Calculated properties

According to WC, NbPdZn2 [P4/mmm] has a density of states within about 0.2 eV of the Fermi level of 0.434 states/eV per atom and a mean Fermi velocity of 5.130 10⁵ m/s.
At the HSE06 level, BaZr2F11 [Ibam] shows a sizes of the largest moments within atomic spheres (F) of 0.17 μB.
At the HSE06 level, La$_5$O$_4$(SeO$_3$)$_2$Cl$_3$ [No. 12] shows a computed least direct gap of 5.35 eV and a computed band gap with spin-orbit coupling of 5.30 eV.
At the r²SCAN level, La$_5$Zn$_4$Ge (lanthanum zinc germanide) [No. 123] shows an absorption of a small sphere in water (400 to 700 nm) of 19 μm²/μm³ and an absorption of a small sphere in water (700 to 1350 nm) of 5.1 μm²/μm³.
At the r2SCAN+rVV10 level, C$_{14}$H$_{15}$NO$_2$ [No. 2] shows a mean electron effective mass of 3.20 m_e.
According to r²SCAN, the Ta-Nb-Au compound Ta$_3$NbAu [No. 2] has a resistivity times mean free path along worst axis of 16.8 ×10⁻¹⁶ Ω m².
According to r2SCAN+U, Sr$_3$NiGe$_2$O$_8$ [No. 164] has an electron density of states mass of 8.4 m_e, an effective density of conduction states at 300 K of 6.1e+20 per cm³, a distance to the next conduction band of its spin of 0.11 eV, a hole mass of 2.4 m_e, a hole density of states mass of 5.4 m_e and an effective density of valence states at 300 K of 3.2e+20 per cm³.
At the r²SCAN level, monoclinic O7 Pb1 Sm2 Zr1 [P2/c] shows a density of 7.67 g/cm³ and an energy above competing phases of 8 meV/atom.
According to HSE06, Hf$_3$SiO$_8$ [No. 121] has an electronic permittivity of 4.13, a refractive index of 2.03, a birefringence of 0.052, a reflectance below the gap of 0.116 and an electronic polarisability of 15.5 Å³ per formula unit.
At the HSE06 + SOC level, electron transport in ScGeSe$_3$ [No. 36] shows a Seebeck coefficient at 600 K (doping 1e+18 per cm³) of 4 μV/K, a Seebeck coefficient at 600 K (doping 1e+19 per cm³) of 4 μV/K, a Seebeck coefficient at 600 K (doping 1e+20 per cm³) of 4 μV/K and a Seebeck coefficient at 600 K (doping 1e+21 per cm³) of 2 μV/K.
According to r2SCAN with HSE06 band edges, Tb on La's site in LaV3O9 [P21/m] (in the growth that favours it most) (remark: further charges may be stable) has a formation energy with Fermi level in mid gap of 0.70 eV.
At the r²SCAN level, YbZrSi2O7 [C2] shows a mean Bader charge (Yb) of 1.76 e, a mean Bader charge (Zr) of 2.68 e, a mean Bader charge (Si) of 3.33 e and a mean Bader charge (O) of -1.59 e.
According to rev-vdW-DF2, orthorhombic Br2 Cl2 Cs2 Pt1 [Pmm2] has a formation energy of -1.44 eV/atom.
According to r²SCAN, Zn2Ni3Si [R-3m] has a volume of 12.0 Å³/atom.
At the r2SCAN+rVV10 level, C$_{67}$H$_{33}$ glass (density 2.654 g/cm³) (remark: a learned potential made the glass; the glass is under strong stress) shows a harmonic heat capacity (500 K) of 1.44 J/(g K) and a harmonic heat capacity (600 K) of 1.69 J/(g K).
According to r²SCAN, Ti$_8$C$_4$O$_3$ [No. 12] has a unscreened plasma energy of free electrons of 2.95 eV, a least unscreened plasma energy over polarisations of 2.52 eV, a lowest plasmon of 12.76 eV, a plasmonic quality −ε1/ε2 at 633 nm of 0.28, a sunlight absorbed by an opaque piece of 43 % and a daylight through a 10 nm film of 33 %.